orthorhombic ZrSnSeS$_{3}$ [Pmn2$_{1}$] was studied in r2SCAN+rVV10 shifted to the HSE06 gap, where its calculated absorption onset energy minus bandgap equals 0.72 eV, its absorption threshold for vertical transitions at α = 10 μm⁻¹ equals 2.08 eV, its α$_{direct}$ at λ = 589 nm equals 10 per μm and its ideal solar cell efficiency η (thickness L = 0.5 μm, direct absorption) equals 13.5 %.

Within r2SCAN+rVV10 shifted to the HSE06 gap, CaPb4Te5 [I4/mmm] is found to have a calculated absorption onset energy minus bandgap of 0.08 eV, an absorption threshold for vertical transitions at α = 10 μm⁻¹ of 1.79 eV, an α$_{direct}$ at λ = 589 nm of 46 per μm and an ideal solar cell efficiency η (thickness L = 0.5 μm, direct absorption) of 29.8 %.